Computed values

Compound & Space group & Functional & Remark & Result \\
\hline
monoclinic CsCdMnCl$_{6}$ & C2 & hybrid DFT (HSE06) & - & sizes of the largest moments within atomic spheres (Mn) 3.75 μB \\
Sc5Sn3As & P63/mcm & hybrid DFT (HSE06) & - & sizes of the largest moments within atomic spheres (Sc) 0.24 μB \\
tetragonal VF$_{4}$ & I4/mmm & hybrid DFT (HSE06) & - & sizes of the largest moments within atomic spheres (V) 0.76 μB \\
CaCo2O2(PO4)2 & Fddd & hybrid DFT (HSE06) & - & sizes of the largest moments within atomic spheres (Co) 1.89 μB; sizes of the largest moments within atomic spheres (O) 0.60 μB \\
cubic Fr$_{2}$TlFeF$_{6}$ & Fm$\bar{3}$m & hybrid DFT (HSE06) & - & sizes of the largest moments within atomic spheres (Fe) 4.12 μB \\
monoclinic Sr$_{2}$ZnReO$_{6}$ & P2$_{1}$/c & hybrid DFT (HSE06) & - & sizes of the largest moments within atomic spheres (Re) 0.43 μB \\
CaRuO4 & Pbcn & hybrid DFT (HSE06) & - & sizes of the largest moments within atomic spheres (Ru) 0.90 μB; sizes of the largest moments within atomic spheres (O) 0.24 μB \\
Sr4CoO6 & R-3c & hybrid DFT (HSE06) & - & sizes of the largest moments within atomic spheres (Co) 1.18 μB \\
monoclinic CoMn$_{3}$(PO$_{4}$)$_{4}$ & Pm & hybrid DFT (HSE06) & - & sizes of the largest moments within atomic spheres (Mn) 3.29 μB; sizes of the largest moments within atomic spheres (Co) 3.07 μB; sizes of the largest moments within atomic spheres (O) 0.14 μB \\
MgFeF4 & C2/c & hybrid DFT (HSE06) & - & sizes of the largest moments within atomic spheres (Fe) 3.48 μB \\
rhombohedral Cs$_{2}$Mg$_{3}$ScF$_{12}$ & R$\bar{3}$m & hybrid DFT (HSE06) & - & sizes of the largest moments within atomic spheres (F) 0.16 μB \\
triclinic Au(AsF$_{6}$)$_{2}$ & P$\bar{1}$ & hybrid DFT (HSE06) & - & sizes of the largest moments within atomic spheres (Au) 0.64 μB \\
FeNF2 & C2/m & hybrid DFT (HSE06) & - & sizes of the largest moments within atomic spheres (Fe) 3.46 μB \\
Ni2PdTiO6 & R3 & hybrid DFT (HSE06) & - & sizes of the largest moments within atomic spheres (Ni) 1.69 μB \\
tetragonal SrAcNiO$_{4}$ & I4mm & hybrid DFT (HSE06) & - & sizes of the largest moments within atomic spheres (Ni) 1.21 μB \\
Ba3Co10O17 & R-3m & hybrid DFT (HSE06) & - & sizes of the largest moments within atomic spheres (Co) 2.59 μB; sizes of the largest moments within atomic spheres (O) 0.13 μB \\
Tb2CuGe4O12 & P-1 & hybrid DFT (HSE06) & 4f moments left out & sizes of the largest moments within atomic spheres (Cu) 0.77 μB \\
CdCo4O8 & C2/m & hybrid DFT (HSE06) & - & sizes of the largest moments within atomic spheres (Co) 1.01 μB \\
monoclinic IrBrCl$_{6}$ & C2/c & hybrid DFT (HSE06) & - & sizes of the largest moments within atomic spheres (Ir) 0.90 μB; sizes of the largest moments within atomic spheres (Cl) 0.15 μB \\
monoclinic Li$_{3}$VSiO$_{4}$(CO$_{3}$) & P2$_{1}$/m & hybrid DFT (HSE06) & - & sizes of the largest moments within atomic spheres (V) 1.53 μB \\
cubic Co$_{2}$Zn$_{3}$Si & Fd$\bar{3}$m & hybrid DFT (HSE06) & - & sizes of the largest moments within atomic spheres (Co) 1.01 μB \\
CaBi2FeO6 & R3 & hybrid DFT (HSE06) & - & sizes of the largest moments within atomic spheres (Fe) 3.99 μB; sizes of the largest moments within atomic spheres (O) 0.23 μB; sizes of the largest moments within atomic spheres (Bi) 0.12 μB \\
triclinic FrMn(HSO$_{4}$)(SO$_{4}$)·2H$_{2}$O & P1 & hybrid DFT (HSE06) & - & sizes of the largest moments within atomic spheres (Mn) 4.29 μB \\
monoclinic ZnNiAlO$_{4}$ & C2/c & hybrid DFT (HSE06) & - & sizes of the largest moments within atomic spheres (Ni) 0.89 μB; sizes of the largest moments within atomic spheres (O) 0.10 μB \\
monoclinic MnAl$_{2}$I$_{2}$Br$_{6}$ & C2/m & hybrid DFT (HSE06) & - & sizes of the largest moments within atomic spheres (Mn) 4.56 μB \\
BaMn3(BO3)4 & R32 & hybrid DFT (HSE06) & - & sizes of the largest moments within atomic spheres (Mn) 3.19 μB \\
tetragonal Sr$_{2}$MnSbO$_{6}$ & I4/m & hybrid DFT (HSE06) & - & sizes of the largest moments within atomic spheres (Mn) 3.33 μB \\
monoclinic VPO$_{4}$·2H$_{2}$O & P2$_{1}$/c & hybrid DFT (HSE06) & - & sizes of the largest moments within atomic spheres (V) 1.55 μB \\
monoclinic Na$_{2}$Ni$_{2}$CoO$_{6}$ & C2/m & hybrid DFT (HSE06) & - & sizes of the largest moments within atomic spheres (Co) 0.94 μB; sizes of the largest moments within atomic spheres (Ni) 0.91 μB; sizes of the largest moments within atomic spheres (O) 0.12 μB \\
Mg2Ti4O9 & P-3c1 & hybrid DFT (HSE06) & - & sizes of the largest moments within atomic spheres (Ti) 0.41 μB \\
trigonal Bi$_{2}$FeO$_{6}$ & P321 & hybrid DFT (HSE06) & - & sizes of the largest moments within atomic spheres (Fe) 4.02 μB \\
triclinic BiV$_{5}$O$_{10}$ & P1 & hybrid DFT (HSE06) & - & sizes of the largest moments within atomic spheres (V) 1.45 μB \\